Computed values

rhombohedral FeZnSn2O6 in R3, #146 by DFT-r2SCAN (remark: another spin order may be lower) → net magnetic moment 4.09 μB per formula unit
monoclinic Nd2MgGeO6 in P21/c, #14 by DFT-HSE06 (remark: 4f moments left out) → net magnetic moment 0.00 μB per formula unit
cubic TaRhCoZn in F-43m, #216 by DFT-r2SCAN (remark: other calculations of this phase find no net moment) → net magnetic moment 1.02 μB per formula unit
rhombohedral Rb12PuO7 in R-3, #148 by r²SCAN+rVV10 → net magnetic moment 0.99 μB per formula unit